{"formula": "PtSeCl", "sg": "P4_2/mmc", "xc": "HSE06", "theoretical E_g^SOC [eV]": 0.00}
{"formula": "CaxSr1−xSiO3 (x = 0.375)", "sg": "P-1", "case": "chemically disordered alloy", "xc": "HSE06", "theoretical E_g^SOC [eV]": 6.29, "theoretical band gap bowing parameter [eV]": 0.22}
{"formula": "Pt2ZrHf3", "sg": "P4mm", "xc": "r²SCAN", "theoretical E_g^SOC [eV]": 0.00}
{"formula": "CoHf2As2", "sg": "P6_3/mmc", "xc": "r²SCAN", "theoretical E_g^SOC [eV]": 0.00}
{"formula": "MnTi2Hf", "sg": "Immm", "xc": "r²SCAN", "theoretical E_g^SOC [eV]": 0.00}
{"formula": "Re2Lu5C7", "sg": "Cmmm", "xc": "r²SCAN", "theoretical E_g^SOC [eV]": 0.00}
{"formula": "LaSbAs2", "sg": "Cm", "xc": "r2SCAN+rVV10", "theoretical E_g^SOC [eV]": 0.00}
{"formula": "In3Pt2Ca", "sg": "Pn-3m", "xc": "r²SCAN", "theoretical E_g^SOC [eV]": 0.00}
{"formula": "Bi3Eu5", "sg": "P6_3/mcm", "xc": "r2SCAN+rVV10", "theoretical E_g^SOC [eV]": 0.00}
{"formula": "IrY2Si3", "sg": "Fmmm", "xc": "r²SCAN", "theoretical E_g^SOC [eV]": 0.00}
{"formula": "InP0.756As0.244", "sg": "F-43m", "case": "random alloy", "xc": "HSE06", "theoretical E_g^SOC [eV]": 1.11, "theoretical band gap bowing parameter [eV]": 0.11}
{"formula": "Rh5HfCa2Si2", "sg": "P4/mbm", "xc": "r²SCAN", "theoretical E_g^SOC [eV]": 0.00}
{"formula": "HfxSi1−xO2 (x = 0.925)", "sg": "P2_1/c", "case": "chemically disordered alloy", "xc": "HSE06", "theoretical E_g^SOC [eV]": 5.68}
{"formula": "Hf2ZnAl3", "sg": "P63/mmc", "xc": "r²SCAN", "theoretical E_g^SOC [eV]": 0.00}
{"formula": "SnxHf1−xSe2 (x = 0.111)", "sg": "P-3m1", "case": "chemically disordered alloy", "xc": "HSE06", "theoretical E_g^SOC [eV]": 0.81}
{"formula": "HfIn3Y3Te8", "sg": "R-3m", "xc": "HSE06", "theoretical E_g^SOC [eV]": 0.00}